r2SCAN+U shifted to the HSE06 gap gives Fe11Ga13O32 (P-1, No. 2) a long-wavelength refractive index of 2.17, an electronic contribution to the dielectric constant of 4.70, a refractive index at 589 nm of 2.05, a double refraction at long wavelengths of 0.259, a birefringence at a wavelength of 589 nm of 0.261 and a threshold energy for direct absorption of 1 per micrometer of 1.11 eV. r²SCAN gives Ge3MgNi (Cmmm, No. 65) an interband imaginary permittivity ε″ at 3 eV of 18 and an interband imaginary permittivity ε″ at 5 eV of 9.7.